First-principles data

* Ag12 Cd12 Ga11 Gd1 Te36 (Cm, no. 8): r²SCAN+rVV10 (remark: the magnetic order is undecided) magnetization M 0.1 μB/atom